PbLuCuSe2S (space group #62) by HSE -> unit-cell volume 559.9 Å³, number of atoms in the cell 24